DFT results

Calculations on ScY$_3$O$_6$ (space group No. 148) (+3% axial strain in the [0001] direction) with r2SCAN yield a strain energy E$_s$ of 5.080 meV/atom and a σ (uniaxial, tension positive) of 4.066 GPa. Calculations on Ga$_2$CoMg (space group No. 62) with r2SCAN yield a calculated bandgap of 0.00 eV. Calculations on Ag$_2$SiO$_5$ (space group No. 4) with r2SCAN yield a mass density of 5.25 g/cc, a decomposition energy (negative if stable) of 96 meV/atom and a cohesive energy per atom of 4.19 eV/atom. With strained cells' levels (r²SCAN, without spin-orbit coupling), we obtain for Te$_2$Se (space group No. 5) (temperature: 300, bands: hse06, carriers: holes, doping: 19) a hole deformation potential of 2.5 eV.